DFT results

| Compound | Space group | System | measured | Method | Remark | Result |
|---|---|---|---|---|---|---|
| melt-quenched amorphous (ZnO)0.624(GeO2)0.237(In2O3)0.075(SnO2)0.065 | - | - | - | r2SCAN+rVV10 | a learned potential made the glass | vibrational entropy at 300 K 2.65 k_B per atom; zero-point energy 64.4 meV/atom |
| NpSi2 | I41/amd | - | density 9.027 g/cm³ (X-ray) | DFT (r2SCAN) | - | energy above hull 0.0 meV/atom; cohesive energy 5.11 eV/atom; states at Fermi level 0.69 per eV per atom; unenhanced Sommerfeld coefficient 4.89 mJ/(mol K²); density 8.55 g/cm³; formation energy with spin-orbit coupling -0.518 eV/atom |
| Sc3Re2GeSi3 | Pnma | element: Ge | - | a learned potential, harmonic, at constant volume, on a structure that the potential relaxed and DFT didn't | - | harmonic heat capacity at 298 K by a learned potential 198.0 J/(mol K) |
| ScRhNi2 | P4/mmm | - | - | PBEsol+DMFT | - | electronic heat capacity coefficient γ 24.416 mJ/(mol K²) |
| Ir6NiGa5 | Immm | - | - | PBEsol+DMFT | - | electronic heat capacity coefficient γ 21.71 mJ/(mol K²) |
| W5Cr | C2/m | (100) surface, 9.3 Å film | - | PBEsol+DMFT | - | electronic heat capacity coefficient γ 10.860 mJ/(mol K²) |
| NiSiGe | P4/mmm | - | - | PBEsol+DMFT | - | electronic heat capacity coefficient γ 2.589 mJ/(mol K²) |
| CaSc2Mg3 | P4/mmm | - | - | DFT (r2SCAN) | - | energy above hull 40 meV/atom; cohesive energy 2.59 eV/atom; states at Fermi level 0.71 per eV per atom; unenhanced Sommerfeld coefficient 10.02 mJ/(mol K²); density 2.18 g/cm³ |
| BaAg2U2S7 | I4/mmm | - | - | r2SCAN+rVV10 | - | energy above hull 25 meV/atom; cohesive energy 4.88 eV/atom; states at Fermi level 0.14 per eV per atom; unenhanced Sommerfeld coefficient 4.0 mJ/(mol K²); density 6.20 g/cm³; formation energy with spin-orbit coupling -1.381 eV/atom |
| ErAgW2O8 | C2/m | - | - | DFT (r2SCAN) | - | isochoric heat capacity (50 K) 53 J/(mol K); isochoric heat capacity (100 K) 110 J/(mol K); isochoric heat capacity (200 K) 186 J/(mol K); isochoric heat capacity (298 K) 227 J/(mol K); isochoric heat capacity (600 K) 275 J/(mol K); isochoric heat capacity (1000 K) 289 J/(mol K) |
| eta-Mo3Co3C | - | - | - | DFT (r2SCAN) | - | energy above hull 60 meV/atom; cohesive energy 5.52 eV/atom; states at Fermi level 0.91 per eV per atom; unenhanced Sommerfeld coefficient 14.98 mJ/(mol K²); density 9.38 g/cm³ |
| Ac3InGa5O14 | P321 | - | - | DFT (r2SCAN) | - | energy above hull 44 meV/atom; cohesive energy 5.45 eV/atom; states at Fermi level 0.45 per eV per atom; unenhanced Sommerfeld coefficient 24.6 mJ/(mol K²); density 7.01 g/cm³; formation energy with spin-orbit coupling -2.543 eV/atom |